{"compound": "Ba0.75Sr1.25SiO4", "space_group": "Pnma", "system": "random-alloy phase", "method": "r²SCAN", "enthalpy of formation [eV per atom]": -3.27}
{"compound": "Nb2WS6", "space_group": "C2/m", "system": "sheet, 1 layer", "method": "LDA", "remark": "doubtful: it includes the strain energy of another functional's geometry", "enthalpy of formation [eV per atom]": -1.05}
{"compound": "ScNiRu", "space_group": "Imma", "method": "r²SCAN", "enthalpy of formation [eV per atom]": -0.45}
{"compound": "LiSn2As2", "space_group": "R-3m", "method": "r2SCAN+rVV10", "enthalpy of formation [eV per atom]": -0.31}
{"compound": "PtPd2Cu6", "space_group": "C2/m", "method": "PBEsol", "enthalpy of formation [eV per atom]": -0.10}
{"compound": "Ca6Zn5In", "space_group": "Cmmm", "method": "r²SCAN", "enthalpy of formation [eV per atom]": -0.29}
{"compound": "Zr4Ni7Ge6", "space_group": "Im-3m", "method": "r²SCAN", "enthalpy of formation [eV per atom]": -0.63}
{"compound": "HfZr2In", "space_group": "P4/mmm", "method": "r²SCAN", "enthalpy of formation [eV per atom]": -0.26}
{"compound": "KAuO", "space_group": "I4/mmm", "method": "r²SCAN", "enthalpy of formation [eV per atom]": -0.96}
{"compound": "RuAl3", "space_group": "P42/mnm", "method": "r²SCAN", "enthalpy of formation [eV per atom]": -0.53}
{"compound": "Mn2Co4Ga", "space_group": "Immm", "method": "r²SCAN", "enthalpy of formation [eV per atom]": -0.18}
{"compound": "Y2RuSnC", "space_group": "P4/mmm", "method": "r²SCAN", "enthalpy of formation [eV per atom]": -0.55}
{"compound": "Fe2NiAu", "space_group": "P4/mmm", "method": "r²SCAN", "enthalpy of formation [eV per atom]": 0.00}
{"compound": "Au2SbTe", "space_group": "Amm2", "method": "r²SCAN", "enthalpy of formation [eV per atom]": 0.01}
{"compound": "La2WO5", "space_group": "I4/m", "method": "r²SCAN", "enthalpy of formation [eV per atom]": -3.19}
{"compound": "VTa2Si2", "space_group": "P4/mbm", "method": "r2SCAN-L", "enthalpy of formation [eV per atom]": -0.49}
{"compound": "K3Cu2MnCl9", "space_group": "P-3m1", "method": "r2SCAN+U", "enthalpy of formation [eV per atom]": -1.51}
{"compound": "FrAlCr2O8", "space_group": "P-3m1", "method": "r2SCAN+U", "enthalpy of formation [eV per atom]": -2.15}
{"compound": "RbInCrCl6", "space_group": "C2", "method": "r2SCAN+U+rVV10", "enthalpy of formation [eV per atom]": -1.57}
{"compound": "NpV2PoO8", "space_group": "Cm", "method": "r2SCAN+U", "enthalpy of formation [eV per atom]": -2.38}
{"compound": "Ho13Cr5Sb6O42", "space_group": "C2/m", "method": "r2SCAN+U", "enthalpy of formation [eV per atom]": -3.05}
{"compound": "Ti0.75Ta0.25Fe2", "space_group": "P63/mmc", "system": "random-alloy phase", "method": "r²SCAN", "enthalpy of formation [eV per atom]": -0.17}
{"compound": "Sc2Pt9Au", "space_group": "P4/mmm", "method": "r²SCAN", "enthalpy of formation [eV per atom]": -0.73}
{"compound": "Ni3Ga", "space_group": "I4/mmm", "method": "r²SCAN", "enthalpy of formation [eV per atom]": -0.26}